First-principles data

When La2Ni3PtSi4 (P-4m2) is calculated with SevenNet-0 (machine-learned potential), the unit cell volume is 167.8 Å³ and the number of formula units Z is 1. When ZrNb7 (#166) is calculated with DFT-r2SCAN, the unit cell volume (hexagonal axes, 48 atoms) is 891.4 Å³. We ran PBE+D3(BJ) on Na (Im-3m) and found that its unit cell volume (2 atoms) is 68.20 Å³. We ran BEEF-vdW on Ir4Sn3Pb (#44) and found that its unit cell volume is 330.9 Å³, its number of formula units Z is 2 and its volume per atom is 20.68 Å³. When Ta4InSnC2 (#38) is calculated with DFT-PBEsol, the unit cell volume (Z = 2) is 245.4 Å³ and the volume per atom is 15.34 Å³. When CrPd15Cu4 (#123) is calculated with DFT-r2SCAN, the unit cell volume (Z = 1) is 285.0 Å³. We ran DFT-r2SCAN on CuAg2Zn3 (#65) and found that its unit cell volume is 348.2 Å³ and its number of atoms in the cell is 24. We ran DFT-PBEsol on CsRbLi4F6 (Cmmm) and found that its unit cell volume (24 atoms) is 306.1 Å³ and its volume per atom is 12.76 Å³.